Compound	Space group	System	Theory	Remark	Surface energy γ [J/m2]
TaMnFe3Ge	P63mc	(11-22) surface	r2SCAN+rVV10	-	2.62
MgZr₃N₄	#139	(100) surface, slab thickness = 4.5 Å	DFT (PBEsol)	-	1.58
Tc2FeGa3	P4/mmm	(111) surface	r2SCAN meta-GGA	-	1.30
AgAlSnS₄	#91	(001) surface	r2SCAN meta-GGA	-	0.50
Sc₂In₃	#83	(100) surface, slab thickness = 10.6 Å	DFT-LDA	doubtful: it includes the strain energy of another functional's geometry	1.28
AuSn₂Sb	#160	(112̄0) surface, slab thickness = 4.1 Å	PBEsol+D3(BJ)	doubtful: it includes the strain energy of another functional's geometry	0.90
Sn₃BiAs₄	#65	(201) surface, outermost layer Sn₃BiAs₄, subsurface Sn₃BiAs₄	r2SCAN+rVV10	-	0.50
Ca4GeSe5	I4	(130) surface, ending in Ca4GeSe5 over Ca4GeSe5	r2SCAN+rVV10	-	0.50
ScAlTe₃	#40	(010) surface	r2SCAN+rVV10	-	0.08
scandium polonide	#194	(112̄0) surface, slab thickness = 8.0 Å	r2SCAN meta-GGA	-	0.40
IrAg₈	#139	(301) surface	r2SCAN meta-GGA	-	1.03
YNi₄Sb₂	#136	(100) surface, slab thickness = 7.4 Å	optB86b-vdW	doubtful: it includes the strain energy of another functional's geometry	1.53
Tm₄S₃	#65	(201) surface	r2SCAN meta-GGA	-	0.78
BaAgBiS₃	#11	(001) surface, slab thickness = 8.8 Å	r2SCAN meta-GGA	-	0.38
CaAu₂	#74	(001) surface, outermost layer 2 Au, subsurface Ca	r2SCAN meta-GGA	-	0.96
TlInF3	I4/mmm	(100) surface, 6.5 Å film	PET-OMAD-S (machine-learned potential)	-	0.29
RhAl3S6	R-3	(11-20) surface, 12.0 Å film	rev-vdW-DF2	doubtful: it includes the strain energy of another functional's geometry	0.85
YMoN₂	#2	(102) surface	r2SCAN meta-GGA	perhaps lowered by a distortion	1.09
SrYScTe₄	#62	(100) surface	r2SCAN meta-GGA	-	0.37
V₃Mo₂Re₄N₈	#31	(021) surface	r2SCAN meta-GGA	-	2.64
gallium diiodide	#5	(100) surface, slab thickness = 20.6 Å	rMS-RPBEl	doubtful: it includes the strain energy of another functional's geometry	-0.03
CaSc₄Ga₅	#123	(110) surface, slab thickness = 4.8 Å	DFT (PBEsol)	-	1.16
CaCo₂Ga₃	#63	(110) surface, outermost layer a half layer of Ga, subsurface a half layer of Ga and Ca	r2SCAN meta-GGA	-	1.25
Ni₂Cu₂H₃	#65	(021) surface, spin-restricted	r2SCAN meta-GGA	-	0.81
Si₄C₃Ge	#31	(010) surface, slab thickness = 11.5 Å	DFT (PBEsol)	-	1.24
Sc₅SbTe₄	#87	(001) surface, slab thickness = 8.7 Å	r2SCAN meta-GGA	-	0.41
CuHg₂GaSe₄	#121	(110) surface, outermost layer a half layer of Hg₂Se₂, subsurface CuGaSe₂	r2SCAN+rVV10	-	0.48
Mo₃Si₄	#139	(110) surface	r2SCAN meta-GGA	-	2.18
SrCaSi	Pnma	(101) surface	r2SCAN+rVV10	-	0.85
zirconium tritelluride	#63	(150) surface	r2SCAN+D4	perhaps lowered by a distortion	0.18
Hg₃Cd₄Te₆I₂	#156	(011̄1) surface	r2SCAN+rVV10	-	0.32
BaPt	P63/mmc	(10-12) surface	r2SCAN+rVV10	-	0.87